Simulation summary

At the HSE level, a complex of a vacant Cd site and a P atom occupying a Te lattice site in zinc-blende cadmium telluride (remark: P_Te–v_Cd(+3) can rearrange into a lower defect; the host may rearrange around P_Te–v_Cd(+1); P_Te–v_Cd can rearrange into a lower defect) shows a transition level ε(+/3+) measured from the VBM of 0.39 eV and a transition level ε(+/3+) measured down from the CBM of 1.12 eV.
According to r²SCAN, trigonal KIr3O6 (P-31m, #162) (remark: the magnetic order is undecided) has a maximum on-site magnetic moment of 0.12 Bohr magnetons, a net magnetization of 0.05 T, an absolute DOS spin polarization at EF of 31 % and an energy of the lowest non-ferromagnetic order relative to the ferromagnetic state of 3 meV per magnetic atom.
According to HSE, a random mixed crystal of Bi2FeAl3O9 (Pbam, #55) has a computed bandgap of 3.95 eV.
At the r²SCAN level, BaIn(BO3)F2 (P63/m) shows a lattice vibrational free energy at 50 K of 72 meV per atom, a lattice vibrational free energy at 100 K of 69 meV per atom, a lattice vibrational free energy at 200 K of 56 meV per atom, a lattice vibrational free energy at 298 K of 35 meV per atom, a lattice vibrational free energy at 600 K of -64 meV per atom and a lattice vibrational free energy at 1000 K of -249 meV per atom.